NbGe (P213, #198), H interstitial defect (H_i) | r²SCAN | lattice volume expansion due to a single hydrogen interstitial: 1.5 Å^3 | net cell magnetic moment change ΔM for one added H atom: 0.00 Bohr magnetons